cubic BaB₆ (Pm3̄m) by r2SCAN0 → unit-cell volume 77.14 Å³, number of atoms in the cell 7
CAsON2S2F5 (P21/c) by r²SCAN → unit-cell volume (Z = 4) 713.8 Å³, volume per atom 14.87 Å³
rhombohedral SrCa₂TeO₆ (R3̄) by HSE06 → volume of the conventional unit cell (hexagonal axes, Z = 3) 427.9 Å³
orthorhombic Sc₂InAlN₄ (Pmmm) by AM05 → volume of the unit cell (8 atoms) 86.96 Å³, volume per atom 10.87 Å³
orthorhombic V₂CH (Pbcn) by r²SCAN → volume of the unit cell (16 atoms) 132.2 Å³, volume per atom 8.260 Å³
tetragonal SmNi₂Sb₂ (P4/nmm) by r²SCAN (remark: not the ground state) → unit cell volume (10 atoms) 199.5 Å³, volume per atom 19.95 Å³
orthorhombic YWN₃ (Ama2) by r²SCAN → conventional cell volume (20 atoms) 295.9 Å³
tetragonal Eu₂CoSi₂O₇ (P4̄2₁m) by r2SCAN+U → volume of the unit cell (Z = 2) 330.5 Å³
orthorhombic YMg₃AsP₂ (Pnma) by r2SCAN+rVV10 → unit cell volume 636.4 Å³, number of formula units Z 4
orthorhombic Sn₃Si₅ (Cmm2) by GFN1-xTB (tight binding) → unit cell volume 392.6 Å³, number of formula units Z 2
orthorhombic Sr₂Ni₃RuGe₄ (C222) by MACE-MPA-0 (machine-learned potential) → volume of the unit cell 373.0 Å³, number of formula units Z 2, volume per atom 18.65 Å³
orthorhombic Rh₆NiPt (Cmmm) by HSE06 (remark: doubtful) → volume of the unit cell 217.9 Å³, number of atoms in the cell 16, volume per atom 13.62 Å³